First-principles data

| Crystal | Space group | Functional | Remark | Result |
|---|---|---|---|---|
| Yb3MnAsF5 | P63mc | r2SCAN+U | - | unit cell volume (20 atoms) 326.4 Å³ |
| CoIrPt4 | No. 65 | LAK | doubtful | unit cell volume (Z = 2) 183.4 Å³ |
| MgGa2SiAs4 | No. 5 | PET-OMAD-S (machine-learned potential) | - | unit cell volume 369.8 Å³; number of formula units Z 2 |
| MgAu2SiS2TeSe | No. 9 | r²SCAN | - | volume of the unit cell 793.1 Å³; number of formula units Z 4; volume per atom 24.78 Å³ |
| YInN2 | No. 141 | LDA | - | unit cell volume (Z = 4) 211.3 Å³ |
| Nb4AsP3 | No. 8 | PET-OMAD-S (machine-learned potential) | - | volume of the unit cell 511.6 Å³; number of formula units Z 4 |
| AuAl3In2Se8 | No. 81 | r²SCAN | - | cell volume V 368.3 Å³; number of formula units Z 1 |
| MgTcSi62 | R3m | r²SCAN | - | unit cell volume (hexagonal axes) 3830 Å³; number of atoms in the cell 192 |
| Ba4AgP | P2/m | r²SCAN | - | unit cell volume (Z = 1) 306.7 Å³ |
| PdIn | Pm-3m | optB88-vdW | - | unit cell volume (Z = 1) 36.68 Å³ |
| copper(I) iodide | No. 129 | r2SCAN+D3 | - | cell volume 104.3 Å³; number of formula units Z 2 |
| K2CuO2 | Immm | HSE06 | - | cell volume V 154.8 Å³; number of formula units Z 2 |
| AgCuTcCl6 | No. 146 | rVV10 | - | cell volume (hexagonal axes) 596.0 Å³; number of atoms in the cell 27 |
| 2H-barium nickelate | No. 194 | HSE06 | - | unit-cell volume (10 atoms) 131.8 Å³ |
| VTaRh6 | P4/mmm | optB86b-vdW | - | volume of the conventional unit cell (Z = 1) 111.9 Å³; volume per atom 13.99 Å³ |
| AgZn2AlSe4 | I-4 | r²SCAN | - | unit cell volume (16 atoms) 378.4 Å³ |